Computed values

Q: What does PET-OMat-S (machine-learned potential) give for Pd4Au4Ge (palladium gold germanide) (I4/mmm)?
A: The cell volume V (Z = 2) is 299.4 Å³.

Q: What does SevenNet-0+D3(BJ) (machine-learned potential) give for Sc2GaAlO6 (scandium gallium aluminum oxide) (R3)?
A: The cell volume V (hexagonal axes) is 309.7 Å³ and the number of atoms in the cell is 30.

Task: estimate the r²SCAN+rVV10 result for ThNI (P4/nmm).
Answer: cell volume V (6 atoms) 156.4 Å³ and volume per atom 26.06 Å³

Task: estimate the PET-MAD-S 1.6 (machine-learned potential) result for GaAlB2P4 (Cm).
Answer: cell volume V 249.2 Å³ and number of formula units Z 2

Q: What does r²SCAN+D4 give for C2S7Cl6 (P-1)?
A: The cell volume V (Z = 2) is 760.5 Å³.

Q: What does HSE06 hybrid DFT give for CaCoPtSi2 (I-4m2) (remark: doubtful)?
A: The cell volume V is 167.0 Å³ and the number of atoms in the cell is 10.

Task: estimate the MACE-MPA-0 (machine-learned potential) result for SbInSe3 (R3c).
Answer: cell volume V (hexagonal axes) 880.3 Å³, number of atoms in the cell 30 and volume per atom 29.34 Å³

Task: estimate the r²SCAN+rVV10 result for CaAu2 (Imma).
Answer: cell volume V 263.2 Å³ and number of formula units Z 4